Crystal; Symmetry; Method; Real part of the dielectric function at 633 nm; ε″(633 nm)
YCu2F8; I422; DFT-r2SCAN; 2.8; 0.10
SrPd4CuSb2; R-3m; DFT-r2SCAN; 0.87; 15
NiZn2; P4/mmm; DFT-r2SCAN; -2.8; 10
MgZr3C; Cmcm; DFT-r2SCAN; -2.2; 14
DyIrSi; Pnma; DFT-r2SCAN; 6.1; 13
Zr2Cu3Ga; Fmmm; DFT-r2SCAN; -5.2; 21
MgRuCuZn; Pmmm; DFT-r2SCAN; 7.5; 18
HfNiCuZn; F-43m; DFT-r2SCAN; -1.8; 15
Ru2CuAl3; Cmmm; DFT-r2SCAN; 2.3; 18
ZrRh4Zn2Ge; P4/mmm; DFT-r2SCAN; 14; 21
Y2Pd15Ag2; R-3m; DFT-r2SCAN; -6.7; 18
CaAu10Bi; Pmmm; DFT-r2SCAN; -11; 14